Pa2Te in P4/nmm by r2SCAN+D4 => magnetic moment 0.0 μB per atom
CuBF5 in P2_12_12_1 by r2SCAN+U+rVV10 => magnetic moment 0.0 μB per atom
RuMn2Ba3O9 in R3m by r2SCAN+U => magnetic moment 0.0 μB per atom
Sr2AlGeRu2O10 in P2/c by DFT (r2SCAN) => magnetic moment 0.0 μB per atom
Rb4PdO4 in C2/m by DFT (r2SCAN) => magnetic moment 0.2 μB per atom
Cr2VTe4 in C2/m by DFT (r2SCAN) => magnetic moment 1.3 μB per atom
α-Ta3P by DFT (r2SCAN) => magnetic moment 0.0 μB per atom
calcium metaborate-I by DFT (r2SCAN) => magnetic moment 0.0 μB per atom